[DFT (r2SCAN)] monoclinic Ga2Zn2Cu2Sc (space group #12): unsigned quadrupole coupling constant (QCC) of Cu = 6.81 MHz, frequency of the uppermost Cu NQR line = 3.66 MHz, electric field gradient V_zz at Zn = 3.70 ×10²¹ V/m², zinc electric field gradient (EFG) asymmetry parameter = 0.41, unsigned quadrupole coupling constant (QCC) of Zn = 10.9 MHz, frequency of the uppermost Zn NQR line = 3.18 MHz
[r²SCAN+U] tetragonal MnNa2CsO4 (space group #121): per-atom electron population of the occupied Cs(5p) states = 5.9, Cs 5p-band center vs. VBM (occupied states) = -7.66 eV, per-atom electron population of the occupied Mn(3d) states = 4.8, Mn 3d-band center vs. VBM (occupied states) = -4.34 eV, per-atom electron population of the occupied O(2p) states = 5.0, O 2p-band center vs. VBM (occupied states) = -2.86 eV